DFT-r2SCAN run on DyAu3Al7 [R-3c] finished: unscreened Drude plasma energy = 3.62 eV, lowest principal unscreened plasma frequency = 2.39 eV, ħω of the lowest plasmon = 15.62 eV, total solar absorptance of an opaque surface = 43 %, T_lum (film thickness 10 nm) = 14 %, width of the hyperbolic region = 0.00 eV